DFT results

- In2AsP [I-42d]: r²SCAN and r²SCAN+rVV10 electronic dielectric constant 11.0, ionic dielectric constant 2.91, optical refractive index 3.32, n_max − n_min 0.004, below-gap reflectance 0.288, electronic dipole polarizability 19.7 Å³ per formula unit
- BaZrSi3O9 [P-6c2]: HSE06 electronic dielectric constant 2.77, optical refractive index 1.66, n_max − n_min 0.005, below-gap reflectance 0.062, electronic dipole polarizability 17.7 Å³ per formula unit; vs measured: refractive index 1.6751 (bazirite, at 589 nm, in the basal plane, synthetic)
- KLiSO4 [P31c, trigonal]: HSE06 electronic dielectric constant 2.15, optical refractive index 1.47, n_max − n_min 0.001, below-gap reflectance 0.036, electronic dipole polarizability 6.51 Å³ per formula unit; vs measured: KLiSO4 (II, P63): size of the birefringence 0.0006 (at 546.1 nm); KLiSO4 (P63): refractive index 1.474 (single crystal, greatest principal value, 298 K)
- Y2Se3 [Fddd, orthorhombic]: HSE06 electronic dielectric constant 6.02, optical refractive index 2.45, n_max − n_min 0.043, below-gap reflectance 0.177, electronic dipole polarizability 21.3 Å³ per formula unit